First-principles data

NiAgCu4Al2 (space group R3m) was studied in EAM (force field), where its unit cell volume (hexagonal axes) equals 330.3 Å³ and its number of formula units Z equals 3.

Within PET-MAD-S 1.6 (machine-learned potential), hexagonal TaWN2 (space group P-6m2) is found to have a unit cell volume (Z = 1) of 41.81 Å³ and a volume per atom of 10.45 Å³.